Task: estimate the r²SCAN+rVV10 result for wurtz-stannite Cu₂HgSiS₄(110) on top of hexagonal Ba₄Ta₂O₉(10-12).
Answer: work of separation W_sep 0.72 J/m², shortest interatomic distance across the interface 1.61 Å and interface dipole potential 1.87 eV